At the HSE06 level, Al vacancy in amorphous Al3O3N (remark: this method failed its lab check in oxides; a learned potential made the glass) shows a CTL standard deviation across sites, (-1/-2), relative to E_VBM of 0.82 eV, a CTL standard deviation across sites, (-2/-3), relative to E_VBM of 0.30 eV and a CTL standard deviation across sites, (-1/-3), relative to E_VBM of 0.54 eV. At the HSE06 level, an oxygen vacancy defect in Ge₃₃.₃₃O₆₆.₆₇ glass (remark: this method failed its lab check; a learned potential made the glass) shows a CTL standard deviation across sites, (+2/+1), relative to E_VBM of 0.58 eV, a CTL standard deviation across sites, (+1/0), relative to E_VBM of 0.30 eV, a CTL standard deviation across sites, (-1/-2), relative to E_VBM of 0.54 eV, a CTL standard deviation across sites, (+2/0), relative to E_VBM of 0.30 eV and a CTL standard deviation across sites, (0/-2), relative to E_VBM of 0.38 eV. At the HSE06 level, the ruthenium interstitial in Hf₁₆.₆₇Si₁₆.₆₇O₆₆.₆₇ glass (remark: this method failed its lab check; a learned potential made the glass) shows a CTL standard deviation across sites, (+3/+2), relative to E_VBM of 0.40 eV, a CTL standard deviation across sites, (+2/+1), relative to E_VBM of 0.51 eV and a CTL standard deviation across sites, (+1/0), relative to E_VBM of 0.32 eV. According to HSE06, an oxygen vacancy defect in Zr₃₃.₃₃O₆₆.₆₇ glass (remark: this method failed its lab check; a learned potential made the glass) has a CTL standard deviation across sites, (+2/+1), relative to E_VBM of 0.17 eV, a CTL standard deviation across sites, (-1/-2), relative to E_VBM of 0.22 eV, a CTL standard deviation across sites, (+2/0), relative to E_VBM of 0.14 eV and a CTL standard deviation across sites, (+1/-1), relative to E_VBM of 0.12 eV. At the HSE06 level, carbon substituting for oxygen in La₂₀Al₂₀O₆₀ glass (remark: this method failed its lab check; a learned potential made the glass) shows a CTL standard deviation across sites, (+2/+1), relative to E_VBM of 0.32 eV, a CTL standard deviation across sites, (+1/0), relative to E_VBM of 0.47 eV, a CTL standard deviation across sites, (0/-1), relative to E_VBM of 0.57 eV, a CTL standard deviation across sites, (-1/-2), relative to E_VBM of 0.13 eV, a CTL standard deviation across sites, (+1/-1), relative to E_VBM of 0.34 eV and a CTL standard deviation across sites, (0/-2), relative to E_VBM of 0.32 eV. At the HSE06 level, yttrium substituting for aluminum in Al₂₅Si₁₂.₅O₆₂.₅ glass (remark: this method failed its lab check; a learned potential made the glass; HSE06 spreads holes too much in silica; the carrier often lies away from the defect) shows a CTL standard deviation across sites, (0/-1), relative to E_VBM of 0.13 eV. According to HSE06, nitrogen substituting for oxygen in Zn₂₀Sn₂₀O₆₀ glass (remark: this method failed its lab check; a learned potential made the glass) has a CTL standard deviation across sites, (+1/0), relative to E_VBM of 0.52 eV, a CTL standard deviation across sites, (0/-1), relative to E_VBM of 0.19 eV and a CTL standard deviation across sites, (+1/-1), relative to E_VBM of 0.28 eV. At the HSE06 level, the lithium interstitial in Hf₁₈.₁₈Si₁₈.₁₈N₁₈.₁₈O₄₅.₄₅ glass (remark: this method failed its lab check in oxides; a learned potential made the glass; the carrier often lies away from the defect) shows a CTL standard deviation across sites, (+1/0), relative to E_VBM of 0.24 eV. At the HSE06 level, zirconium substituting for scandium in Sc₄₀O₆₀ glass (remark: this method failed its lab check; a learned potential made the glass) shows a CTL standard deviation across sites, (+1/0), relative to E_VBM of 0.23 eV and a CTL standard deviation across sites, (0/-1), relative to E_VBM of 0.25 eV.